First-principles data

| crystal | symmetry | functional | result |
|---|---|---|---|
| SrYAuTe3 | Pnma | r2SCAN+rVV10 | 4d-projected electron count per Y site in the occupied bands 1.9; 5d-projected electron count per Au site in the occupied bands 9.8; occupied Au 5d band center relative to the valence band maximum -4.43 eV; 5s-projected electron count per Te site in the occupied bands 1.8; occupied Te 5s band center relative to the valence band maximum -11.32 eV; 5p-projected electron count per Te site in the occupied bands 4.8 |
| Ca2Zn4InGa3 | P-4m2 | r2SCAN meta-GGA | 4s-projected electron count per Ga site in the occupied bands 1.5; centre of gravity of the occupied Ga 4s states with respect to the Fermi energy -6.38 eV; 4p-projected electron count per Ga site in the occupied bands 3.2; centre of gravity of the occupied Ga 4p states with respect to the Fermi energy -2.51 eV |
| Pd4Ag3Sb | I4/mmm | r2SCAN meta-GGA | 4d-projected electron count per Pd site in the occupied bands 9.5; centre of gravity of the occupied Pd 4d states with respect to the Fermi energy -2.73 eV; 4d-projected electron count per Ag site in the occupied bands 9.8; centre of gravity of the occupied Ag 4d states with respect to the Fermi energy -4.53 eV; 5s-projected electron count per Sb site in the occupied bands 1.6; centre of gravity of the occupied Sb 5s states with respect to the Fermi energy -10.26 eV |
| Zr4AsP2 | Cmcm | r2SCAN meta-GGA | 3p-projected electron count per P site in the occupied bands 3.7; centre of gravity of the occupied P 3p states with respect to the Fermi energy -4.24 eV |
| Ba2Ag4Zn3In | P-4m2 | r2SCAN meta-GGA | 5p-projected electron count per Ba site in the occupied bands 6.0; centre of gravity of the occupied Ba 5p states with respect to the Fermi energy -13.88 eV; 4d-projected electron count per Ag site in the occupied bands 9.9; centre of gravity of the occupied Ag 4d states with respect to the Fermi energy -5.05 eV; 3d-projected electron count per Zn site in the occupied bands 10; centre of gravity of the occupied Zn 3d states with respect to the Fermi energy -7.44 eV |
| ZrCu4In | F-43m | r2SCAN meta-GGA | 5p-projected electron count per In site in the occupied bands 2.8; centre of gravity of the occupied In 5p states with respect to the Fermi energy -3.73 eV |
| Sc6RuIn5 | Cmmm | r2SCAN meta-GGA | 3d-projected electron count per Sc site in the occupied bands 1.9; centre of gravity of the occupied Sc 3d states with respect to the Fermi energy -1.90 eV; 4d-projected electron count per Ru site in the occupied bands 7.4; centre of gravity of the occupied Ru 4d states with respect to the Fermi energy -2.27 eV; 5s-projected electron count per In site in the occupied bands 1.2; centre of gravity of the occupied In 5s states with respect to the Fermi energy -6.27 eV |
| Cs3TlU2Te6 | C2/m | r2SCAN+rVV10 | 5p-projected electron count per Cs site in the occupied bands 6.0; centre of gravity of the occupied Cs 5p states with respect to the Fermi energy -9.12 eV; 6s-projected electron count per Tl site in the occupied bands 1.9; centre of gravity of the occupied Tl 6s states with respect to the Fermi energy -4.43 eV; 6p-projected electron count per Tl site in the occupied bands 1.2; 6d-projected electron count per U site in the occupied bands 2.4 |
| Sr2CuWO6 | I4/mmm | r2SCAN+U | 3d-projected electron count per Cu site in the occupied bands 9.1; occupied Cu 3d band center relative to the valence band maximum -3.49 eV; 5d-projected electron count per W site in the occupied bands 3.0; occupied W 5d band center relative to the valence band maximum -4.78 eV; 2p-projected electron count per O site in the occupied bands 5.1; occupied O 2p band center relative to the valence band maximum -2.74 eV |
| Ho3SbO3 | C2/m | r2SCAN meta-GGA | 5d-projected electron count per Ho site in the occupied bands 1.5; occupied Ho 5d band center relative to the valence band maximum -5.24 eV; 5s-projected electron count per Sb site in the occupied bands 1.5; occupied Sb 5s band center relative to the valence band maximum -9.60 eV; 5p-projected electron count per Sb site in the occupied bands 4.0; occupied Sb 5p band center relative to the valence band maximum -2.55 eV |
| Ta3Nb3Sb2 | Pmm2 | r2SCAN meta-GGA | 5p-projected electron count per Sb site in the occupied bands 3.4; centre of gravity of the occupied Sb 5p states with respect to the Fermi energy -4.45 eV |
| Sc3IrZn8 | R3m | r2SCAN meta-GGA | 3d-projected electron count per Sc site in the occupied bands 2.2; centre of gravity of the occupied Sc 3d states with respect to the Fermi energy -1.80 eV; 5d-projected electron count per Ir site in the occupied bands 8.3; centre of gravity of the occupied Ir 5d states with respect to the Fermi energy -2.52 eV; 3d-projected electron count per Zn site in the occupied bands 10; centre of gravity of the occupied Zn 3d states with respect to the Fermi energy -7.70 eV |
| BiRu2O7 | I2_12_12_1 | r2SCAN meta-GGA | 2p-projected electron count per O site in the occupied bands 4.8; centre of gravity of the occupied O 2p states with respect to the Fermi energy -3.70 eV |
| Cr2SnTeO8 | Cmmm | r2SCAN+U | 5s-projected electron count per Te site in the occupied bands 0.7; occupied Te 5s band center relative to the valence band maximum -11.05 eV; 5p-projected electron count per Te site in the occupied bands 1.2; occupied Te 5p band center relative to the valence band maximum -6.93 eV; 2p-projected electron count per O site in the occupied bands 5.0; occupied O 2p band center relative to the valence band maximum -3.78 eV |
| LaInTeO6 | P312 | r2SCAN meta-GGA | 2p-projected electron count per O site in the occupied bands 4.9; occupied O 2p band center relative to the valence band maximum -1.91 eV |
| Sc3Mg2Cu3 | Immm | r2SCAN meta-GGA | 3d-projected electron count per Sc site in the occupied bands 2.0; centre of gravity of the occupied Sc 3d states with respect to the Fermi energy -1.78 eV; 3d-projected electron count per Cu site in the occupied bands 9.7; centre of gravity of the occupied Cu 3d states with respect to the Fermi energy -3.34 eV |
| LiLuCu2As2 | P-3m1 | r2SCAN meta-GGA | 5d-projected electron count per Lu site in the occupied bands 2.2; 4f-projected electron count per Lu site in the occupied bands 14; centre of gravity of the occupied Lu 4f states with respect to the Fermi energy -5.93 eV; 3d-projected electron count per Cu site in the occupied bands 9.7; centre of gravity of the occupied Cu 3d states with respect to the Fermi energy -3.71 eV; 4s-projected electron count per As site in the occupied bands 1.6 |
| Bi4GeTe7 | P-3m1 | r2SCAN+rVV10 | 5s-projected electron count per Te site in the occupied bands 1.9; occupied Te 5s band center relative to the valence band maximum -10.86 eV; 5p-projected electron count per Te site in the occupied bands 4.3; occupied Te 5p band center relative to the valence band maximum -2.37 eV |
| K2FeF4 | I4/mmm | r2SCAN+U | 3p-projected electron count per K site in the occupied bands 6.0; occupied K 3p band center relative to the valence band maximum -13.52 eV; 3d-projected electron count per Fe site in the occupied bands 6.2; occupied Fe 3d band center relative to the valence band maximum -3.29 eV; 2p-projected electron count per F site in the occupied bands 5.8; occupied F 2p band center relative to the valence band maximum -4.94 eV |
| Ca2Pt6SiB | R-3m | r2SCAN meta-GGA | 5d-projected electron count per Pt site in the occupied bands 9.1; centre of gravity of the occupied Pt 5d states with respect to the Fermi energy -3.34 eV; 3p-projected electron count per Si site in the occupied bands 3.0; centre of gravity of the occupied Si 3p states with respect to the Fermi energy -4.32 eV; 2p-projected electron count per B site in the occupied bands 2.8; centre of gravity of the occupied B 2p states with respect to the Fermi energy -5.03 eV |
| HfZr5 | P-62m | r2SCAN meta-GGA | 5d-projected electron count per Hf site in the occupied bands 3.0; centre of gravity of the occupied Hf 5d states with respect to the Fermi energy -1.59 eV; 4d-projected electron count per Zr site in the occupied bands 3.1; centre of gravity of the occupied Zr 4d states with respect to the Fermi energy -1.59 eV |
| Ta5GaGe2 | I4/mcm | r2SCAN meta-GGA | 5d-projected electron count per Ta site in the occupied bands 4.1; centre of gravity of the occupied Ta 5d states with respect to the Fermi energy -2.51 eV; 4s-projected electron count per Ga site in the occupied bands 1.1; centre of gravity of the occupied Ga 4s states with respect to the Fermi energy -7.58 eV; 4p-projected electron count per Ga site in the occupied bands 2.5; centre of gravity of the occupied Ga 4p states with respect to the Fermi energy -3.20 eV |
| Ti8WGa2 | C2/m | r2SCAN meta-GGA | 4p-projected electron count per Ga site in the occupied bands 2.7; centre of gravity of the occupied Ga 4p states with respect to the Fermi energy -2.40 eV |
| Ba6SnNb4O18 | R-3m | r2SCAN meta-GGA | 4d-projected electron count per Nb site in the occupied bands 2.6; occupied Nb 4d band center relative to the valence band maximum -3.13 eV; 2p-projected electron count per O site in the occupied bands 5.1; occupied O 2p band center relative to the valence band maximum -1.76 eV |
| V7C3 | Pnma | r2SCAN meta-GGA | 3d-projected electron count per V site in the occupied bands 3.9; centre of gravity of the occupied V 3d states with respect to the Fermi energy -2.05 eV; 2p-projected electron count per C site in the occupied bands 3.4; centre of gravity of the occupied C 2p states with respect to the Fermi energy -4.38 eV |
| AuSc4Se2S | P2/m | r2SCAN meta-GGA | 3p-projected electron count per S site in the occupied bands 4.8; centre of gravity of the occupied S 3p states with respect to the Fermi energy -5.22 eV |
| YMn9Fe3 | C2/m | r2SCAN meta-GGA | 4d-projected electron count per Y site in the occupied bands 2.4; centre of gravity of the occupied Y 4d states with respect to the Fermi energy -2.17 eV; 3d-projected electron count per Mn site in the occupied bands 5.6; centre of gravity of the occupied Mn 3d states with respect to the Fermi energy -3.03 eV; 3d-projected electron count per Fe site in the occupied bands 6.9; centre of gravity of the occupied Fe 3d states with respect to the Fermi energy -2.22 eV |
| Ir3Ga2S2 | R-3m | r2SCAN meta-GGA | 3p-projected electron count per S site in the occupied bands 4.3; centre of gravity of the occupied S 3p states with respect to the Fermi energy -4.94 eV |
| HgGaAlSe4 | I-4 | r2SCAN+rVV10 | 5d-projected electron count per Hg site in the occupied bands 10; occupied Hg 5d band center relative to the valence band maximum -6.23 eV; 4s-projected electron count per Ga site in the occupied bands 1.0; occupied Ga 4s band center relative to the valence band maximum -6.99 eV; 4p-projected electron count per Ga site in the occupied bands 1.7; 3p-projected electron count per Al site in the occupied bands 1.7 |
| Sc3RhZn2 | Cmmm | r2SCAN meta-GGA | 3d-projected electron count per Sc site in the occupied bands 2.0; centre of gravity of the occupied Sc 3d states with respect to the Fermi energy -1.90 eV; 4d-projected electron count per Rh site in the occupied bands 8.4; centre of gravity of the occupied Rh 4d states with respect to the Fermi energy -2.78 eV; 3d-projected electron count per Zn site in the occupied bands 9.9; centre of gravity of the occupied Zn 3d states with respect to the Fermi energy -7.32 eV |
| Y3In | I4/mmm | r2SCAN meta-GGA | 4d-projected electron count per Y site in the occupied bands 2.1; centre of gravity of the occupied Y 4d states with respect to the Fermi energy -1.07 eV; 5s-projected electron count per In site in the occupied bands 1.2; centre of gravity of the occupied In 5s states with respect to the Fermi energy -5.59 eV; 5p-projected electron count per In site in the occupied bands 2.5; centre of gravity of the occupied In 5p states with respect to the Fermi energy -1.64 eV |
| LiCuNpS3 | Cmcm | r2SCAN meta-GGA | 3d-projected electron count per Cu site in the occupied bands 9.6; occupied Cu 3d band center relative to the valence band maximum -2.10 eV; 6d-projected electron count per Np site in the occupied bands 2.4; 5f-projected electron count per Np site in the occupied bands 4.0; occupied Np 5f band center relative to the valence band maximum -0.72 eV; 3p-projected electron count per S site in the occupied bands 4.7 |